Simulation summary

When B3Ca4O10Yb (space group Cm, monoclinic) is calculated with r2SCAN, the Yb 5d electron count per atom (filled states) is 1.2, the DOS-weighted average of E − E_VBM over occupied Yb 5d states is -2.82 eV, the Yb 4f electron count per atom (filled states) is 13, the DOS-weighted average of E − E_VBM over occupied Yb 4f states is -1.34 eV, the B 2p electron count per atom (filled states) is 1.1 and the DOS-weighted average of E − E_VBM over occupied B 2p states is -4.51 eV. When Ga3La5Ni2 (space group Cmcm, orthorhombic) is calculated with r2SCAN, the La 5d electron count per atom (filled states) is 2.2, the La 5d-band center vs. E_F (occupied states) is -1.66 eV, the La 4f electron count per atom (filled states) is 0.2, the La 4f-band center vs. E_F (occupied states) is -1.18 eV, the Ni 3d electron count per atom (filled states) is 8.8 and the Ni 3d-band center vs. E_F (occupied states) is -2.04 eV.